| formula | space group | method | result |
|---|---|---|---|
| Sr<sub>4</sub>Au<sub>3</sub>Al | Pmm2 | r2SCAN meta-GGA | Au 5d PDOS per atom integrated over occupied states 9.8; DOS-weighted average of E − E<sub>F</sub> over occupied Au 5d states -4.79 eV; Al 3p PDOS per atom integrated over occupied states 3.0; DOS-weighted average of E − E<sub>F</sub> over occupied Al 3p states -1.64 eV |
| LaIrSiH | P4/nmm | r2SCAN meta-GGA | La 5d PDOS per atom integrated over occupied states 2.0; DOS-weighted average of E − E<sub>F</sub> over occupied La 5d states -3.04 eV; La 4f PDOS per atom integrated over occupied states 0.2; DOS-weighted average of E − E<sub>F</sub> over occupied La 4f states -2.27 eV; Ir 5d PDOS per atom integrated over occupied states 8.0; DOS-weighted average of E − E<sub>F</sub> over occupied Ir 5d states -3.59 eV |
| Bi<sub>2</sub>CoTiO<sub>6</sub> | Pm | r2SCAN+U | Bi 6s PDOS per atom integrated over occupied states 1.7; centre of gravity of the occupied Bi 6s states with respect to the top of the valence band -9.07 eV; Bi 6p PDOS per atom integrated over occupied states 1.4; centre of gravity of the occupied Bi 6p states with respect to the top of the valence band -4.27 eV; Co 3d PDOS per atom integrated over occupied states 7.2; centre of gravity of the occupied Co 3d states with respect to the top of the valence band -2.74 eV |
| Nd<sub>2</sub>Ni<sub>2</sub>In | P4/mbm | r2SCAN meta-GGA | Nd 5d PDOS per atom integrated over occupied states 2.3; DOS-weighted average of E − E<sub>F</sub> over occupied Nd 5d states -2.12 eV; Ni 3d PDOS per atom integrated over occupied states 8.9; DOS-weighted average of E − E<sub>F</sub> over occupied Ni 3d states -1.68 eV; In 5s PDOS per atom integrated over occupied states 1.2; DOS-weighted average of E − E<sub>F</sub> over occupied In 5s states -5.76 eV |